Within hybrid DFT (HSE06), AlAsGaIn$_{2}$Sb$_{3}$ (space group #1) is found to have an average distance from Ga to its 4 nearest neighbors of 2.619 angstrom.